DFT results

formula & space group & system & method & surface electron affinity (EA) [eV] \\
\hline
rhombohedral SrB$_2$S$_4$ & R$\bar{3}$ & (01$\bar{1}$2) surface, outermost layer S, subsurface SrB, from the bulk band edges & r2SCAN & 3.46 \\
K2ReOCl5 & Pnma & (001) surface, ending in Cl over O, Cl and Cl, from the bulk band edges & HSE06 & 4.16 \\